DFT results

Q: What does r2SCAN meta-GGA give for ThAu₂Pb in Fm-3m?
A: The magnetic moment per formula unit is 0.00 μB.

Q: What does HSE06 hybrid DFT give for NiC₂N₂Se₂ in C2/m (remark: another spin order may be lower)?
A: The magnetic moment is 2.00 μB per formula unit.

Task: estimate the r2SCAN meta-GGA result for Ba₆Pd₂N in P2₁/c.
Answer: net magnetisation per formula unit 0.31 μ_B

Task: estimate the r2SCAN+rVV10 result for Hf(SO4)2·4H2O in Fddd.
Answer: magnetic moment 0.00 μB per formula unit

Q: What does r2SCAN+rVV10 give for Tl₂Pt₃Se₄ in Fmmm?
A: The magnetic moment is 0.00 μB per formula unit.

Task: estimate the r2SCAN+rVV10 result for KSc₂₁Te₃₂ in P2/m.
Answer: net moment 0.00 μB/formula unit

Task: estimate the r2SCAN+D4 result for Si₂Te in Cmcm.
Answer: net magnetisation per formula unit 0.00 μ_B

Task: estimate the r2SCAN meta-GGA result for Ca7Ce8Re8MnH48 in F-43m.
Answer: net magnetic moment 1.00 μB/formula unit

Q: What does r2SCAN meta-GGA give for Sc₈Ti in I4/mmm?
A: The total magnetic moment per formula unit is 1.43 μB.

Task: estimate the r2SCAN meta-GGA result for Ba₂FeTaO₆ in P4/mmm (remark: other calculations of this phase find no net moment).
Answer: magnetic moment per formula unit 4.72 μB

Task: estimate the r2SCAN meta-GGA result for Na₆MnS₄ in P6₃mc.
Answer: magnetic moment 0.00 μB/formula unit

Task: estimate the r2SCAN meta-GGA result for Cu₂Mn₂AsSb in P4mm (remark: not the ground state).
Answer: magnetic moment 8.09 μB/formula unit

Task: estimate the r2SCAN meta-GGA result for K2FeGaF7 in Imma.
Answer: total magnetic moment per formula unit 0.00 μB

Q: What does r2SCAN+rVV10 give for LuTaC in P3m1?
A: The total spin moment per formula unit is 0.4 μB.

Task: estimate the r2SCAN meta-GGA result for YCo2Rh2B4 in P42mc.
Answer: total spin moment 0.00 μB/formula unit

Task: estimate the r2SCAN meta-GGA result for CuAl₇As₈ in F-43m.
Answer: magnetic moment 0.00 μB/formula unit